DFT results

Cd2ZnGe (#216) by GGA-PBEsol => ΔHf 0.21 eV atom⁻¹
NaMnAs (#129) by r²SCAN => ΔHf -0.68 eV atom⁻¹
Ba2BiSbO6 (C2/m) by r²SCAN => ΔHf -2.24 eV atom⁻¹
MnSe2O7 (R-3) by r2SCAN+U => ΔHf -0.98 eV atom⁻¹
ZrHfC2 (#187) by r2SCAN+rVV10 (remark: doubtful: it includes the strain energy of another functional's geometry) => ΔHf -0.85 eV atom⁻¹
CaHg2TiF6 (#225) by r2SCAN+rVV10 => ΔHf -2.98 eV atom⁻¹
YCd2SbO6 (#146) by HSE => ΔHf -1.91 eV atom⁻¹
Li8B7 (#187) by GGA-PBE => ΔHf -0.20 eV atom⁻¹